First-principles data

GGA-PBEsol gives cubic Sr<sub>2</sub>CaRuO<sub>6</sub> (strontium calcium ruthenium oxide) (Fm-3m, cubic) (remark: not the ground state) a unit-cell volume of 541.8 Å³, a number of formula units Z of 4 and a volume per atom of 13.54 Å³.
r²SCAN gives Cs2BaSiO4 (P213) a unit-cell volume of 637.4 Å³ and a number of atoms in the cell of 32.